{"compound": "tetragonal CrIrSbO6", "space_group": "P42nm, No. 102", "method": "r2SCAN+U", "average net Bader charge per Cr atom [e]": 1.95, "average net Bader charge per Ir atom [e]": 1.86, "average net Bader charge per Sb atom [e]": 3.05, "average net Bader charge per O atom [e]": -1.14}
{"compound": "La2Pd4InGa3", "space_group": "P-4m2", "method": "r2SCAN", "average net Bader charge per La atom [e]": 1.62, "average net Bader charge per Pd atom [e]": -0.96, "average net Bader charge per In atom [e]": 0.20, "average net Bader charge per Ga atom [e]": 0.13}
{"compound": "monoclinic Au7Sn2Ge2", "space_group": "C2/m, No. 12", "method": "r2SCAN", "average net Bader charge per Au atom [e]": -0.35, "average net Bader charge per Sn atom [e]": 0.82, "average net Bader charge per Ge atom [e]": 0.42}
{"compound": "orthorhombic Ca3Pt4Si4", "space_group": "Immm, No. 71", "method": "r2SCAN", "average net Bader charge per Ca atom [e]": 1.45, "average net Bader charge per Pt atom [e]": -1.59, "average net Bader charge per Si atom [e]": 0.51}
{"compound": "RuIr4Ga5", "space_group": "P4/mmm", "method": "r2SCAN", "average net Bader charge per Ru atom [e]": -0.60, "average net Bader charge per Ir atom [e]": -0.89, "average net Bader charge per Ga atom [e]": 0.83}
{"compound": "Ni2F5", "space_group": "C2/m", "method": "r2SCAN+U", "average net Bader charge per Ni atom [e]": 1.67, "average net Bader charge per F atom [e]": -0.67}
{"compound": "Sc2Pt2CuZn", "space_group": "Ibam", "method": "r2SCAN", "average net Bader charge per Sc atom [e]": 1.68, "average net Bader charge per Pt atom [e]": -1.78, "average net Bader charge per Cu atom [e]": -0.02, "average net Bader charge per Zn atom [e]": 0.23}
{"compound": "tetragonal V4CrFe", "space_group": "P4/mmm, No. 123", "method": "r2SCAN", "average net Bader charge per V atom [e]": 0.36, "average net Bader charge per Cr atom [e]": -0.49, "average net Bader charge per Fe atom [e]": -0.93}
{"compound": "tetragonal EuMnBi2", "space_group": "I4/mmm, No. 139", "method": "r2SCAN+rVV10", "average net Bader charge per Eu atom [e]": 1.30, "average net Bader charge per Mn atom [e]": 0.53, "average net Bader charge per Bi atom [e]": -0.91}
{"compound": "SiCl2", "space_group": "Pnma", "method": "r2SCAN+rVV10", "average net Bader charge per Si atom [e]": 1.51, "average net Bader charge per Cl atom [e]": -0.75}
{"compound": "tetragonal K4SnS4", "space_group": "P42/nmc, No. 137", "method": "r2SCAN+rVV10", "average net Bader charge per K atom [e]": 0.82, "average net Bader charge per Sn atom [e]": 1.54, "average net Bader charge per S atom [e]": -1.20}
{"compound": "monoclinic C9H12O5", "space_group": "P21, No. 4", "method": "r2SCAN+rVV10", "average net Bader charge per C atom [e]": 0.55, "average net Bader charge per H atom [e]": 0.07, "average net Bader charge per O atom [e]": -1.17}
{"compound": "tetragonal Ni5SbAs", "space_group": "P4/mmm, No. 123", "method": "r2SCAN", "average net Bader charge per Ni atom [e]": 0.00, "average net Bader charge per Sb atom [e]": 0.25, "average net Bader charge per As atom [e]": -0.26}
{"compound": "gamma-ZrP (Zr(H2PO4)(PO4)·2H2O)", "method": "r2SCAN+rVV10", "average net Bader charge per Zr atom [e]": 2.83, "average net Bader charge per H atom [e]": 0.64, "average net Bader charge per P atom [e]": 3.91, "average net Bader charge per O atom [e]": -1.45}
{"compound": "orthorhombic KP5", "space_group": "Pmc21, No. 26", "method": "r2SCAN+rVV10", "average net Bader charge per K atom [e]": 0.81, "average net Bader charge per P atom [e]": -0.16}
{"compound": "monoclinic CaAl2O4 (calcium monoaluminate)", "space_group": "P21, No. 4", "method": "r2SCAN", "average net Bader charge per Ca atom [e]": 1.64, "average net Bader charge per Al atom [e]": 2.56, "average net Bader charge per O atom [e]": -1.69}
{"compound": "rhombohedral Y8GeAs3Se4", "space_group": "R-3m, No. 166", "method": "r2SCAN", "average net Bader charge per Y atom [e]": 1.77, "average net Bader charge per Ge atom [e]": -2.16, "average net Bader charge per As atom [e]": -1.96, "average net Bader charge per Se atom [e]": -1.53}
{"compound": "orthorhombic Pd8AgGe2", "space_group": "Immm, No. 71", "method": "r2SCAN", "average net Bader charge per Pd atom [e]": -0.14, "average net Bader charge per Ag atom [e]": 0.11, "average net Bader charge per Ge atom [e]": 0.52}
{"compound": "orthorhombic Ce2NSBr2", "space_group": "Pmc21, No. 26", "method": "r2SCAN+rVV10", "average net Bader charge per Ce atom [e]": 1.97, "average net Bader charge per N atom [e]": -1.47, "average net Bader charge per S atom [e]": -1.20, "average net Bader charge per Br atom [e]": -0.64}
{"compound": "tetragonal Pr5Sn3", "space_group": "I4/mcm, No. 140", "method": "r2SCAN", "average net Bader charge per Pr atom [e]": 1.10, "average net Bader charge per Sn atom [e]": -1.84}
{"compound": "monoclinic K5PaSe5", "space_group": "C2/m, No. 12", "method": "r2SCAN+rVV10", "average net Bader charge per K atom [e]": 0.79, "average net Bader charge per Pa atom [e]": 2.21, "average net Bader charge per Se atom [e]": -1.23}
{"compound": "La2Ni2Pd", "space_group": "P4/mbm", "method": "r2SCAN", "average net Bader charge per La atom [e]": 1.29, "average net Bader charge per Ni atom [e]": -0.79, "average net Bader charge per Pd atom [e]": -1.01}
{"compound": "Hf2RhCu3", "space_group": "P4mm", "method": "r2SCAN", "average net Bader charge per Hf atom [e]": 1.57, "average net Bader charge per Rh atom [e]": -1.18, "average net Bader charge per Cu atom [e]": -0.66}
{"compound": "La3Co4Al4", "space_group": "I-43m", "method": "r2SCAN", "average net Bader charge per La atom [e]": 1.23, "average net Bader charge per Co atom [e]": -1.59, "average net Bader charge per Al atom [e]": 0.67}
{"compound": "triclinic C7H9N3O2", "space_group": "P-1, No. 2", "method": "r2SCAN+rVV10", "average net Bader charge per C atom [e]": 0.46, "average net Bader charge per H atom [e]": 0.26, "average net Bader charge per O atom [e]": -1.26, "average net Bader charge per N atom [e]": -1.00}
{"compound": "KSrB12", "space_group": "Fm-3m", "method": "r2SCAN", "average net Bader charge per K atom [e]": 0.79, "average net Bader charge per Sr atom [e]": 1.55, "average net Bader charge per B atom [e]": -0.19}
{"compound": "monoclinic Hf5TiC6", "space_group": "C2/m, No. 12", "method": "r2SCAN", "average net Bader charge per Hf atom [e]": 2.06, "average net Bader charge per Ti atom [e]": 1.81, "average net Bader charge per C atom [e]": -2.02}
{"compound": "cubic CaLaCuSn", "space_group": "F-43m, No. 216", "method": "r2SCAN", "average net Bader charge per Ca atom [e]": 1.34, "average net Bader charge per La atom [e]": 1.32, "average net Bader charge per Cu atom [e]": -0.94, "average net Bader charge per Sn atom [e]": -1.72}
{"compound": "monoclinic Sm(IO3)3 (samarium(III) iodate)", "space_group": "P21/c, No. 14", "method": "r2SCAN", "average net Bader charge per Sm atom [e]": 2.35, "average net Bader charge per I atom [e]": 2.71, "average net Bader charge per O atom [e]": -1.16}
{"compound": "tetragonal Nb3VMn4", "space_group": "P4/mmm, No. 123", "method": "r2SCAN", "average net Bader charge per Nb atom [e]": 0.62, "average net Bader charge per V atom [e]": 0.56, "average net Bader charge per Mn atom [e]": -0.60}
{"compound": "orthorhombic LaCu6Al6", "space_group": "Immm, No. 71", "method": "r2SCAN", "average net Bader charge per La atom [e]": 1.22, "average net Bader charge per Cu atom [e]": -0.90, "average net Bader charge per Al atom [e]": 0.70}
{"compound": "Pd7Te4", "space_group": "P21212", "method": "r2SCAN", "average net Bader charge per Pd atom [e]": -0.12, "average net Bader charge per Te atom [e]": 0.21}